Computed values

PBE+U predicts that Na5Ni9O16 (space group P2/m) has a unit cell volume (Z = 1) of 311.1 Å³.

PET-MAD-S 1.6 (machine-learned potential) predicts that Ga3S2SbSe4 (space group Cm) has a unit cell volume (Z = 2) of 523.8 Å³.

r2SCAN+D3(BJ) gives BGa3P3Sb (space group Amm2) a cell volume of 311.6 Å³, a number of atoms in the cell of 16 and a volume per atom of 19.48 Å³.

r²SCAN predicts that HfO8P2Sr (space group C2/m) has a unit cell volume of 332.6 Å³ and a number of formula units Z of 2.

PET-OMat-S (machine-learned potential) predicts that Ag2S3 (space group Fdd2) (remark: doubtful: it relaxed to a cell whose proportions differ from the given one's by over 8%) has a unit cell volume (Z = 8) of 1020 Å³ and a volume per atom of 25.50 Å³.

r²SCAN gives rock-salt zinc oxide a unit cell volume (Z = 4) of 78.18 Å³.

r²SCAN gives B2MgO6Sn (space group R-3) a cell volume (hexagonal axes, 30 atoms) of 287.7 Å³ and a volume per atom of 9.590 Å³.

HSE06 predicts that Ga3SiY6Zn2 (space group I4mm) has a unit cell volume of 541.2 Å³ and a number of atoms in the cell of 24.

MACE-MPA-0 (machine-learned potential) gives Mg2O3Zn (space group I4/mmm) a cell volume V of 118.1 Å³ and a number of atoms in the cell of 12.

r²SCAN gives Mg7ZnSi4 (space group P-43m) a cell volume V of 247.2 Å³ and a number of formula units Z of 1.

r²SCAN predicts that HfN2Ta (space group Pbcm) has a cell volume (Z = 4) of 177.1 Å³.

r2SCAN+rVV10 predicts that Al2Ba2La8O3Sb2 (space group I4/mmm) has a unit-cell volume of 954.4 Å³ and a number of formula units Z of 2.

OFR2 predicts that Pb2SiC (space group R3m) has a unit cell volume (hexagonal axes) of 512.2 Å³ and a number of formula units Z of 6.

rev-vdW-DF2 predicts that silicon disulfide (SiS2) (space group P6_322) has a unit cell volume (12 atoms) of 338.6 Å³ and a volume per atom of 28.22 Å³.

SOGGA predicts that Ge2Si2Sn (space group Cm) has a volume of the unit cell of 467.3 Å³ and a number of formula units Z of 4.

PBEsol gives C6HfSi4Ta (space group Cm) a unit cell volume (24 atoms) of 281.5 Å³.